{"compound": "rhombohedral CdTeF6", "space_group": "No. 148", "method": "r2SCAN shifted to the HSE06 gap", "n_o(589 nm)": 1.70, "refractive index n in the crystallographic c direction at λ = 589 nm": 1.72}
{"compound": "monoclinic TaBr5", "space_group": "No. 12", "method": "r2SCAN+rVV10 shifted to the HSE06 gap", "n_b(589 nm)": 2.32, "principal refractive index at 589 nm (38° from a)": 2.47, "n(589 nm) at 38° from c": 2.51}
{"compound": "rhombohedral Li4RaP2", "space_group": "No. 166", "method": "r2SCAN shifted to the HSE06 gap", "n_o(589 nm)": 3.14, "refractive index n in the crystallographic c direction at λ = 589 nm": 3.68}
{"compound": "monoclinic Na2Cr2SiS6", "space_group": "No. 12", "method": "r2SCAN shifted to the HSE06 gap", "refractive index along c* at a wavelength of 589 nm": 2.41, "n_b(589 nm)": 2.84, "refractive index n_a at 589 nm": 2.86}
{"compound": "monoclinic Ca2LaMoO6", "space_group": "No. 14", "method": "r2SCAN+U shifted to the HSE06 gap", "n(589 nm) at 47° from c": 1.88, "n_b(589 nm)": 2.04, "principal refractive index at 589 nm (13° from a)": 2.22}
{"compound": "brannerite-type CuV2O6", "space_group": "No. 12", "method": "r2SCAN shifted to the HSE06 gap", "n_b(589 nm)": 2.30, "refractive index (589 nm, nearly ⊥ ab plane)": 2.36, "principal refractive index at 589 nm (4° from a)": 2.56}
{"compound": "orthorhombic Ba2ZnSe3", "space_group": "No. 62", "method": "r2SCAN+rVV10 shifted to the HSE06 gap", "refractive index n_a at 589 nm": 2.50, "n_b(589 nm)": 2.55, "refractive index n in the crystallographic c direction at λ = 589 nm": 2.51}
{"compound": "Cs2BaAs2O6", "space_group": "C2/m", "method": "r2SCAN shifted to the HSE06 gap", "n_b(589 nm)": 1.76, "principal refractive index at 589 nm (11° from a)": 1.76, "n(589 nm) at 22° from c": 1.80}
{"compound": "monoclinic SrV6O11", "space_group": "No. 9", "method": "r2SCAN+U shifted to the HSE06 gap", "n_b(589 nm)": 2.39, "n(589 nm) at 25° from c": 2.63, "principal refractive index at 589 nm (25° from a)": 3.31}
{"compound": "monoclinic Cs2LiTiF6", "space_group": "No. 12", "method": "r2SCAN+U shifted to the HSE06 gap", "principal refractive index at 589 nm (16° from a)": 1.51, "n_b(589 nm)": 1.51, "n(589 nm) at 17° from c": 1.52}
{"compound": "orthorhombic Al4SnTe7", "space_group": "No. 31", "method": "r2SCAN+rVV10 shifted to the HSE06 gap", "refractive index n_a at 589 nm": 3.09, "n_b(589 nm)": 3.05, "refractive index n in the crystallographic c direction at λ = 589 nm": 3.22}
{"compound": "C11H14N2O2", "space_group": "C2/c", "method": "r2SCAN+rVV10 shifted to the HSE06 gap", "principal refractive index at 589 nm (19° from a)": 1.60, "n_b(589 nm)": 1.60, "n(589 nm) at 13° from c": 1.75}
{"compound": "monoclinic Ba2Te3O10", "space_group": "No. 12", "method": "r2SCAN shifted to the HSE06 gap", "n_b(589 nm)": 2.14, "n(589 nm) at 45° from c": 2.16, "principal refractive index at 589 nm (24° from a)": 2.17}
{"compound": "Tl3ErTm2Te6", "space_group": "C2/m", "method": "r2SCAN+rVV10 shifted to the HSE06 gap", "refractive index n_a at 589 nm": 3.43, "n_b(589 nm)": 3.43, "refractive index along c* at a wavelength of 589 nm": 3.53}
{"compound": "TlAgPuBr6", "space_group": "P-31c", "method": "r2SCAN+rVV10 shifted to the HSE06 gap", "n_o(589 nm)": 2.08, "refractive index n in the crystallographic c direction at λ = 589 nm": 2.14}
{"compound": "orthorhombic KCuUSe3", "space_group": "No. 63", "method": "r2SCAN+rVV10 shifted to the HSE06 gap", "refractive index n_a at 589 nm": 2.77, "n_b(589 nm)": 2.36, "refractive index n in the crystallographic c direction at λ = 589 nm": 2.98}